Within r²SCAN, Sr2Pt3Zn4Sn (P-4m2, tetragonal) is found to have a nearest neighbours (Pt–Zn) of 2.53 Å, a nearest neighbours (Zn–Sn) of 2.69 Å and a nearest neighbours (Sr–Pt) of 3.26 Å.
Zr3PdZn2 (P4mm, tetragonal) was studied in r²SCAN, where its nearest neighbours (Pd–Zn) equals 2.72 Å, its nearest neighbours (Zr–Pd) equals 2.84 Å and its nearest neighbours (Zr–Zn) equals 2.88 Å.
K2NpF8 (I4/mmm, tetragonal) was studied in r²SCAN+U, where its nearest neighbours (Np–F) equals 2.12 Å and its nearest neighbours (K–F) equals 2.71 Å.
ZrTe2S6 (C2/m, monoclinic) was studied in r²SCAN+rVV10, where its nearest neighbours (Zr–S) equals 2.57 Å and its nearest neighbours (Te–S) equals 2.61 Å.
Within r²SCAN, Ti2Co4Al3 (P-3m1) is found to have a nearest neighbours (Co–Co) of 2.39 Å, a nearest neighbours (Co–Al) of 2.43 Å and a nearest neighbours (Ti–Co) of 2.46 Å.
Within r²SCAN, Ti2RhAl3 (P63/mmc) is found to have a nearest neighbours (Rh–Al) of 2.51 Å and a nearest neighbours (Ti–Al) of 2.93 Å.
TiPtAl (P-62m, hexagonal) was studied in r²SCAN, where its nearest neighbours (Pt–Al) equals 2.53 Å and its nearest neighbours (Ti–Pt) equals 2.73 Å.
LiTl2CuS2 (Ibam, orthorhombic) was studied in r²SCAN+rVV10, where its nearest neighbours (Cu–S) equals 2.39 Å, its nearest neighbours (Li–S) equals 2.41 Å and its nearest neighbours (Tl–S) equals 3.08 Å.
Mg3Pd6Pt (P21/m, monoclinic) was studied in r²SCAN, where its nearest neighbours (Mg–Pd) equals 2.64 Å, its nearest neighbours (Pd–Pd) equals 2.72 Å and its nearest neighbours (Pd–Pt) equals 2.73 Å.
C24H32Cl4N8O2Pt (P-1) was studied in r²SCAN+rVV10, where its nearest neighbours (N–H) equals 1.02 Å, its nearest neighbours (H–C) equals 1.08 Å, its nearest neighbours (N–C) equals 1.28 Å, its nearest neighbours (C–O) equals 1.34 Å, its nearest neighbours (C–C) equals 1.39 Å and its nearest neighbours (N–Pt) equals 2.02 Å.
Within r²SCAN, SrCu3Si (P4/nmm, tetragonal) is found to have a nearest neighbours (Cu–Si) of 2.38 Å and a nearest neighbours (Sr–Cu) of 3.16 Å.
WRh5Ir4 (P1, triclinic) was studied in r²SCAN, where its nearest neighbours (Rh–Ir) equals 2.66 Å, its nearest neighbours (W–Ir) equals 2.66 Å, its nearest neighbours (Ir–Ir) equals 2.67 Å and its nearest neighbours (Rh–Rh) equals 2.67 Å.
Within r²SCAN+U, K2LaPuO4 (P2/m, monoclinic) is found to have a nearest neighbours (Pu–O) of 2.40 Å, a nearest neighbours (La–O) of 2.44 Å and a nearest neighbours (K–O) of 2.83 Å.
Within r²SCAN+rVV10, Tl3U3PuTe8 (R-3m, rhombohedral) is found to have a nearest neighbours (U–Te) of 3.11 Å, a nearest neighbours (Pu–Te) of 3.16 Å and a nearest neighbours (Tl–Te) of 3.42 Å.
Tl2US4 (Pbam, orthorhombic) was studied in r²SCAN+rVV10, where its nearest neighbours (U–S) equals 2.45 Å and its nearest neighbours (Tl–S) equals 3.09 Å.
Th2RuBr2 (R-3m, rhombohedral) was studied in r²SCAN+rVV10, where its nearest neighbours (Th–Ru) equals 2.82 Å and its nearest neighbours (Th–Br) equals 3.15 Å.
Within r²SCAN+U, Na4ZnFeO6 (C2, monoclinic) is found to have a nearest neighbours (Fe–O) of 1.84 Å, a nearest neighbours (Zn–O) of 2.03 Å and a nearest neighbours (Na–O) of 2.22 Å.
Within r²SCAN, Ca2Ni4RhSb3 (P-4m2) is found to have a nearest neighbours (Ni–Sb) of 2.48 Å, a nearest neighbours (Ni–Rh) of 2.50 Å and a nearest neighbours (Ca–Ni) of 3.22 Å.
SrIn2Al2 (I4/mmm, tetragonal) was studied in r²SCAN, where its nearest neighbours (In–Al) equals 2.79 Å and its nearest neighbours (Sr–In) equals 3.56 Å.
SrCu3Au2 (P6/mmm, hexagonal) was studied in r²SCAN, where its nearest neighbours (Cu–Au) equals 2.63 Å and its nearest neighbours (Sr–Au) equals 3.14 Å.
C6H16Cl2GeP2 (C2/c, monoclinic) was studied in r²SCAN+rVV10, where its nearest neighbours (C–H) equals 1.09 Å, its nearest neighbours (C–P) equals 1.80 Å, its nearest neighbours (Ge–P) equals 2.45 Å and its nearest neighbours (Ge–Cl) equals 2.59 Å.
Within r²SCAN, Sr2Ir3Al9 (Cmcm, orthorhombic) is found to have a nearest neighbours (Ir–Al) of 2.56 Å and a nearest neighbours (Sr–Al) of 3.12 Å.
Within r²SCAN, Ba5LaPd4 (C2/m, monoclinic) is found to have a nearest neighbours (La–Pd) of 3.04 Å and a nearest neighbours (Ba–Pd) of 3.09 Å.
Within r²SCAN+U+rVV10, In3Cr2Cl9 (P63/mmc, hexagonal) is found to have a nearest neighbours (Cr–Cl) of 2.29 Å and a nearest neighbours (In–Cl) of 3.15 Å.
V2Sn (I4/mmm) was studied in r²SCAN, where its nearest neighbours (V–V) equals 2.67 Å and its nearest neighbours (V–Sn) equals 2.83 Å.
RhPt6Au (P4/mmm, tetragonal) was studied in r²SCAN, where its nearest neighbours (Pt–Pt) equals 2.75 Å, its nearest neighbours (Rh–Pt) equals 2.75 Å and its nearest neighbours (Pt–Au) equals 2.80 Å.
NbSbF10 (P-1, triclinic) was studied in r²SCAN+rVV10, where its nearest neighbours (Nb–F) equals 1.81 Å and its nearest neighbours (Sb–F) equals 1.86 Å.
Within r²SCAN, BaLa2F8 (C2/m) is found to have a nearest neighbours (La–F) of 2.38 Å and a nearest neighbours (Ba–F) of 2.70 Å.
C15H11CrNO3 (P-1) was studied in r²SCAN+rVV10, where its nearest neighbours (H–C) equals 1.08 Å, its nearest neighbours (C–O) equals 1.16 Å, its nearest neighbours (N–C) equals 1.34 Å, its nearest neighbours (C–C) equals 1.39 Å and its nearest neighbours (Cr–C) equals 1.81 Å.
Within r²SCAN, VFeCoSi (F-43m, cubic) is found to have a nearest neighbours (Fe–Si) of 2.43 Å, a nearest neighbours (V–Co) of 2.43 Å and a nearest neighbours (V–Fe) of 2.43 Å.
Within r²SCAN+U, MnPtAsO6 (C2/c) is found to have a nearest neighbours (As–O) of 1.81 Å, a nearest neighbours (Pt–O) of 1.97 Å and a nearest neighbours (Mn–O) of 1.99 Å.
BaAuAl2Ge (I4mm, tetragonal) was studied in r²SCAN, where its nearest neighbours (Au–Al) equals 2.56 Å, its nearest neighbours (Al–Ge) equals 2.74 Å and its nearest neighbours (Ba–Ge) equals 3.37 Å.